{"compound": "Ag2ScZn10", "space_group": "Fmmm", "method": "r²SCAN", "scandium 3d density of states at the Fermi energy per eV per scandium atom": 1.63, "silver 4d density of states at the Fermi energy per eV per silver atom": 0.061, "zinc 3d density of states at the Fermi energy per eV per zinc atom": 0.008}
{"compound": "PbN2I2", "space_group": "C2/m", "method": "HSE", "calculated energy gap [eV]": 3.31}
{"compound": "CrPd2", "space_group": "Fmmm", "method": "PBEsol+DMFT", "largest persistent d-electron local moment in the paramagnet [μ_B]": 3.790, "largest unscreened (instantaneous) d-shell local moment [μ_B]": 3.972}
{"compound": "Ba3Bi2P4", "space_group": "C2/c", "method": "r²SCAN", "mean Bi-site bond distance (CN = 4) [Å]": 2.884}
{"compound": "Sr2Pd5Ga4", "space_group": "Fmmm", "method": "r²SCAN", "unsigned quadrupole coupling constant (QCC) of Ga [MHz]": 35.4, "highest zero-field quadrupole resonance frequency of the Ga nuclei [MHz]": 18.2}
{"compound": "Bi5O12Sb2", "space_group": "C2/m", "method": "r²SCAN", "average Bi Bader charge [e]": 1.92, "average Sb Bader charge [e]": 2.83, "average O Bader charge [e]": -1.27}
{"compound": "As3Fe5La", "space_group": "Cmcm", "method": "r²SCAN + spin-orbit coupling", "anisotropy constant K [MJ/m³]": 0.34, "MAE [meV per magnetic atom]": 0.061, "μ₀H_a [T]": 0.79, "magnetic hardness parameter": 0.61, "upper limit of the energy product [kJ/m³]": 231, "net spin magnetization [T]": 1.08}
{"compound": "BaAuZn2Ge", "space_group": "I4mm", "method": "r²SCAN", "density of states at the Fermi energy including spin-orbit interaction [per eV per atom]": 0.33}
{"compound": "GaInO4Zn", "space_group": "R3m", "system": "substitutional As impurity at the In site", "method": "r²SCAN with HSE06 band edges", "N_unpaired (q = +2)": 0.00, "N_unpaired (q = +1)": 1, "N_unpaired (q = 0)": 0.00}
{"compound": "LiTl2MnBr5", "space_group": "Cmc21", "method": "r²SCAN+U+rVV10", "E above hull [meV atom⁻¹]": 22, "D_calc [g/cc]": 5.54, "energy of formation including the spin-orbit interaction [eV/atom]": -1.179}
{"compound": "Na3MnH8", "space_group": "I-42m", "method": "r²SCAN", "bulk modulus [GPa]": 39}
{"compound": "Si2Zr", "space_group": "Fddd", "method": "r²SCAN", "ħω_p [eV]": 5.58, "Fermi velocity v_F (rms) [×10⁵ m/s]": 7.93, "bulk resistivity × electron mean free path [×10⁻¹⁶ Ω m²]": 13.1, "minimum plasma energy ħω_p [eV]": 5.29, "ħω_p (max) [eV]": 5.87, "product of bulk resistivity and mean free path (ρ_0λ) along the optimal axis [×10⁻¹⁶ Ω m²]": 11.3}